Calculated properties

compound & theory & remark & result \\
\hline
Pbcn Mo2C(010) on Pm-3m TiIr3(111) & r²SCAN+rVV10 & - & W$_{sep}$ 5.00 J m⁻²; d$_{min}$ (film–substrate) 2.04 Å; work function difference (Mo$_{2}$C minus TiIr$_{3}$) -0.66 eV \\
Fm-3m Ir(111) on R-3m Sb(0001) & r²SCAN+rVV10 & - & W$_{sep}$ 2.25 J m⁻²; d$_{min}$ (film–substrate) 2.54 Å; work function difference (Ir minus Sb) 1.27 eV \\
Ca$_{3}$Ti$_{2}$O$_{7}$(100) (Cmc2$_{1}$)/Ga$_{2}$AsP(001) (P$\bar{4}$m2) [zincblende (100)] interface & r²SCAN+rVV10 & - & W$_{sep}$ 1.24 J m⁻²; d$_{min}$ (film–substrate) 1.90 Å; interface dipole potential step ΔV -2.66 eV \\
Pnnm NiSb2(010) on Pbca HfO2(011) & r²SCAN+rVV10 & this method failed a lab check: work of separation & W$_{sep}$ 0.70 J m⁻² \\
thorium(111) (Fm$\bar{3}$m)/cuprous oxide (111) (Pn$\bar{3}$m) interface & r²SCAN+rVV10 & this method failed a lab check: work of separation & W$_{sep}$ 4.65 J m⁻² \\
CuAu$_{3}$(111) (Pm$\bar{3}$m)/BaAgSb(0001) (P6$_{3}$/mmc) interface & r²SCAN+rVV10 & this method failed a lab check: work of separation & W$_{sep}$ 0.90 J m⁻² \\
aluminum(110) (Fm$\bar{3}$m)/zirconium ditelluride (0001) (P$\bar{3}$m1) interface & r²SCAN+rVV10 & - & W$_{sep}$ 0.588 J m⁻²; d$_{min}$ (film–substrate) 2.77 Å; work function difference (Al minus ZrTe$_{2}$) -0.888 eV \\
arsenic(0001) (R$\bar{3}$m)/indium(101) (I4/mmm) interface & r²SCAN+rVV10 & - & W$_{sep}$ 0.58 J m⁻²; d$_{min}$ (film–substrate) 2.97 Å; work function difference (As minus In) 0.43 eV \\